crystal; symmetry; system; theory; barrier for electrons from silicon by HSE06 [eV]; barrier for holes from silicon by HSE06 [eV]; limiting barrier from silicon by HSE06 [eV]
TiO2; I-42d; (110) surface, against: Si; band alignment (HSE06, as a correction to r2SCAN+rVV10); 1.45; 2.46; 1.45